DFT results

According to r2SCAN, Sc6SiGeC2 (space group No. 225) has a conventional cell volume (40 atoms) of 693.4 Å³ and a volume per atom of 17.33 Å³.
At the PBE level, ZrSi2-type hafnium disilicide shows a unit cell volume (12 atoms) of 196.7 Å³.
At the MACE-MPA-0 (machine-learned potential) level, Sc2InAl2N5 (space group R-3m) shows a unit cell volume (hexagonal axes, 30 atoms) of 319.4 Å³.
At the r2SCAN level, Cs2KF4 (space group No. 139) shows a cell volume V of 346.9 Å³ and a number of formula units Z of 2.
According to r2SCAN, In2GaS (space group No. 63) has a unit cell volume (16 atoms) of 359.6 Å³.
At the r²SCAN+rVV10 level, NH4Gd(C2O4)2·H2O (space group No. 13) shows a unit cell volume of 435.5 Å³, a number of formula units Z of 2 and a volume per atom of 10.37 Å³.
At the optB86b-vdW level, Mg4Te2I3Br (space group Cm) shows a unit cell volume (20 atoms) of 603.1 Å³ and a volume per atom of 30.16 Å³.
According to PBEsol, TaNi2Al3 (space group No. 123) has a unit cell volume (Z = 1) of 79.28 Å³.
According to r2SCAN, rubidium calcium tantalate (RbCa2Ta3O10) (space group No. 123) has a unit cell volume (Z = 1) of 230.1 Å³.
According to r2SCAN, CaAu3Sn (space group No. 129) has a conventional cell volume of 228.1 Å³ and a number of formula units Z of 2.
According to r2SCAN, La5Y (space group No. 194) has a unit cell volume of 437.9 Å³, a number of formula units Z of 2 and a volume per atom of 36.49 Å³.
According to r2SCAN, Mg2Nb2O7 (space group No. 12) has a volume of the conventional unit cell (22 atoms) of 295.8 Å³.
According to r²SCAN+rVV10, Ni8Ga (space group I4/mmm) has a unit-cell volume (18 atoms) of 191.6 Å³ and a volume per atom of 10.64 Å³.
At the MACE-MPA-0 (machine-learned potential) level, Hf3V2In3 (space group No. 71) shows a unit-cell volume (16 atoms) of 316.1 Å³.
According to r2SCAN, BeGeN2 (space group No. 33) has a conventional cell volume (Z = 4) of 147.0 Å³.
At the PET-OMAD-S (machine-learned potential) level, Cu6GaGe (space group Pmm2) shows a unit cell volume of 96.75 Å³, a number of atoms in the cell of 8 and a volume per atom of 12.09 Å³.
At the HSE12s+SOC level, Ta3Mo5 (space group P4/mmm) shows a cell volume (Z = 1) of 129.8 Å³ and a volume per atom of 16.22 Å³.
At the PBE level, WNiCuAl (space group No. 99) shows a volume of the unit cell of 52.45 Å³ and a number of atoms in the cell of 4.
At the r²SCAN+rVV10 level, CaLaTe2 (space group No. 194) shows a unit-cell volume of 263.3 Å³ and a number of atoms in the cell of 8.
At the PBE level, In5GaPAs5 (space group No. 8) shows a volume of the unit cell (Z = 2) of 673.6 Å³.
According to LDA, Sn5SSe4 (space group No. 12) has a unit cell volume of 502.3 Å³, a number of atoms in the cell of 20 and a volume per atom of 25.12 Å³.
At the PET-MAD-S 1.6 (machine-learned potential) level, Ge2Si3 (space group No. 8) shows a volume of the unit cell (20 atoms) of 422.6 Å³.
According to PET-OMat-S (machine-learned potential), LiPdAl2 (space group No. 225) has a volume of the conventional unit cell of 227.3 Å³ and a number of formula units Z of 4.
According to MACE-MPA-0 (machine-learned potential), β-lithium metagallate has a cell volume V of 180.3 Å³ and a number of atoms in the cell of 16.
According to rVV10, SnGe3Se2STe (space group No. 6) has a volume of the unit cell of 215.8 Å³ and a number of formula units Z of 1.
According to PBE, LiScNi6C2 (space group Fm-3m) has a unit cell volume (Z = 4) of 445.2 Å³.
At the LDA+U level, MgZnV2F10 (space group No. 5) shows a volume of the conventional unit cell of 336.0 Å³ and a number of formula units Z of 2.
According to PBEsol, ScZn2Ge (space group No. 123) has a unit cell volume of 63.76 Å³ and a number of formula units Z of 1.
At the r2SCAN level, Y4Fe3Al16 (space group No. 6) shows a volume of the unit cell (Z = 1) of 410.1 Å³.
According to r²SCAN+U, Li2Ni3SnO8 (space group No. 12) has a cell volume of 284.2 Å³ and a number of atoms in the cell of 28.
According to r2SCAN, Ni3Pd3Se8 (space group No. 166) has a unit cell volume (hexagonal axes, Z = 3) of 805.1 Å³ and a volume per atom of 19.17 Å³.
According to PBEsol+SOC, AuGaTe2 (space group No. 122) has a volume of the conventional unit cell of 471.0 Å³ and a number of atoms in the cell of 16.